Computed values

Task: estimate the r2SCAN+U result for BaCoRhO6 (P1).
Answer: stiffness coefficient c24 -0.5 GPa, stiffness coefficient c25 -16.0 GPa, stiffness coefficient c26 -2.9 GPa, stiffness coefficient c34 0.4 GPa, stiffness coefficient c35 0.5 GPa and stiffness coefficient c36 0.5 GPa

Q: What does r2SCAN+rVV10 give for NbS4 (#15)?
A: The stiffness coefficient c11 is 86.8 GPa, the stiffness coefficient c12 is 11.1 GPa, the stiffness coefficient c13 is 34.3 GPa, the stiffness coefficient c22 is 26.4 GPa, the stiffness coefficient c23 is 8.9 GPa and the stiffness coefficient c33 is 36.5 GPa.

Task: estimate the DFT (r2SCAN) result for CaBi3O6 (#148).
Answer: stiffness coefficient c15 -1.0 GPa

Q: What does r2SCAN+U give for CdCrF6 (#148)?
A: The stiffness coefficient c11 is 40.9 GPa, the stiffness coefficient c12 is 1.9 GPa, the stiffness coefficient c13 is 21.6 GPa, the stiffness coefficient c33 is 61.8 GPa, the stiffness coefficient c44 is 32.4 GPa and the stiffness coefficient c14 is -14.9 GPa.

Q: What does r2SCAN+rVV10 give for Cu2GaAlTe4 (#121)?
A: The stiffness coefficient c11 is 81.3 GPa, the stiffness coefficient c12 is 47.6 GPa, the stiffness coefficient c13 is 46.9 GPa, the stiffness coefficient c33 is 82.5 GPa, the stiffness coefficient c44 is 36.9 GPa and the stiffness coefficient c66 is 37.4 GPa.

Task: estimate the DFT (r2SCAN) result for Sc4Co3Au (#123).
Answer: stiffness coefficient c11 182 GPa, stiffness coefficient c12 54.4 GPa, stiffness coefficient c13 72.6 GPa, stiffness coefficient c33 175 GPa, stiffness coefficient c44 56.7 GPa and stiffness coefficient c66 59.5 GPa

Q: What does r2SCAN+rVV10 give for GdAgTe2 (#113)?
A: The stiffness coefficient c11 is 67.1 GPa, the stiffness coefficient c12 is 32.5 GPa, the stiffness coefficient c13 is 36.2 GPa, the stiffness coefficient c33 is 61.1 GPa, the stiffness coefficient c44 is 25.2 GPa and the stiffness coefficient c66 is 37.9 GPa.

Task: estimate the DFT (r2SCAN) result for Cu2Si2AsP3 (C2).
Answer: stiffness coefficient c44 44.3 GPa, stiffness coefficient c55 29.3 GPa, stiffness coefficient c66 19.0 GPa, stiffness coefficient c15 -10.7 GPa, stiffness coefficient c25 -8.0 GPa and stiffness coefficient c35 11.2 GPa

Task: estimate the DFT (r2SCAN) result for Sn2Ge2O7 (#2).
Answer: stiffness coefficient c24 -7.3 GPa, stiffness coefficient c25 4.7 GPa, stiffness coefficient c26 3.6 GPa, stiffness coefficient c34 -8.1 GPa, stiffness coefficient c35 6.9 GPa and stiffness coefficient c36 -5.6 GPa

Q: What does DFT (r2SCAN) give for Y3Pd2Al4 (#12)?
A: The stiffness coefficient c46 is -4.4 GPa.

Task: estimate the DFT (r2SCAN) result for monoclinic Cu2SiS3.
Answer: stiffness coefficient c11 152 GPa, stiffness coefficient c12 60.2 GPa, stiffness coefficient c13 51.9 GPa, stiffness coefficient c22 157 GPa, stiffness coefficient c23 53.7 GPa and stiffness coefficient c33 156 GPa

Task: estimate the DFT (r2SCAN) result for Cu3TiTe2Se2 (#35).
Answer: stiffness coefficient c11 63.1 GPa, stiffness coefficient c12 26.2 GPa, stiffness coefficient c13 17.1 GPa, stiffness coefficient c22 37.9 GPa, stiffness coefficient c23 20.7 GPa and stiffness coefficient c33 60.8 GPa